First-principles data

| compound | symmetry | theory | ρλ along the worst axis [×10⁻¹⁶ Ω m²] |
|---|---|---|---|
| EuMgNi2Ge2 | P-3m1 | r2SCAN meta-GGA | 33.1 |
| Ni4ZnGa3 | P4/mmm | r2SCAN meta-GGA | 7.58 |
| Sc2Cu7 | R-3m | r2SCAN meta-GGA | 14.3 |
| Sr2Pt4AgGa3 | P-4m2 | r2SCAN meta-GGA | 18.9 |